Simulation summary

Formula & Space group & Method & Remark & Magnetic moment per formula unit [μB] \\
\hline
Ca3InCoO6 & R-3c & PBE+U & - & 0.00 \\
rhombohedral CrGeF6 & R-3, No. 148 & PBEsol & another spin order may be lower & 4.0 \\
trigonal Ca3RuFe2O9 & P-3m1, No. 164 & PBEsol+U & another spin order may be lower & 11.47 \\
cubic Cs2UBr6 & Fm-3m, No. 225 & MGGAC & - & 2.00 \\
Nb3N2 & I4/mmm & r²SCAN & - & 0.00 \\
hexagonal WRe2S4Se2 & P-6m2, No. 187 & LDA & doubtful & 0.00 \\
PrSbTe & P4/nmm & r²SCAN & 4f moments left out & 0.00 \\
W3Ni & P4/nmm & r²SCAN & - & 0.00 \\